Computed values

Q: What does r²SCAN give for AlZnAg2Sc4 (space group R-3m)?
A: The average volume per atom is 19.6 Å³ per atom.

Q: What does r²SCAN give for ReMgN3 (space group Cc)?
A: The average volume per atom is 17.2 Å³ per atom.

Task: estimate the r2SCAN+rVV10 result for BiCuOTe (space group P4/nmm).
Answer: average volume per atom 19.2 Å³ per atom

Q: What does GGA-PBEsol give for ZnRuCs2C6N6 (space group Fm-3m)?
A: The average volume per atom is 18.4 Å³ per atom.

Task: estimate the r²SCAN result for Mg3PN3 (space group P6_3/mmc).
Answer: average volume per atom 12.9 Å³ per atom

Task: estimate the r2SCAN+rVV10 result for HfScYSe5 (space group C2/m).
Answer: average volume per atom 25.7 Å³ per atom

Task: estimate the r2SCAN+rVV10 result for Ti5Te6 (space group R-3).
Answer: average volume per atom 24.1 Å³ per atom

Task: estimate the r²SCAN result for Y3La5 (space group P4/mmm).
Answer: average volume per atom 36.5 Å³ per atom

Q: What does HSE give for Ti3HfO8 (space group Ia-3)?
A: The average volume per atom is 9.9 Å³ per atom.

Task: estimate the PET-MAD-S 1.6 (machine-learned potential) result for Sn4N2TeSe (space group P-6m2).
Answer: average volume per atom 20.8 Å³ per atom

Task: estimate the PET-OMat-S (machine-learned potential) result for SnCo4Hf8Sb3 (space group Cm).
Answer: average volume per atom 19.5 Å³ per atom

Q: What does PET-OMat-S (machine-learned potential) give for SrIr3B2 (space group P6/mmm)?
A: The average volume per atom is 13.9 Å³ per atom.

Task: estimate the r2SCAN+U+rVV10 result for MgCo5MnO12 (space group P1).
Answer: average volume per atom 9.9 Å³ per atom

Task: estimate the r²SCAN result for MnHf5Sb3 (space group P6_3/mcm).
Answer: average volume per atom 20.3 Å³ per atom

Q: What does GGA-PBEsol give for MgBe3Te4 (space group P-43m)?
A: The average volume per atom is 24.7 Å³ per atom.

Task: estimate the GGA-PBEsol result for Hg2Cd3Se5 (space group R3m).
Answer: average volume per atom 28.4 Å³ per atom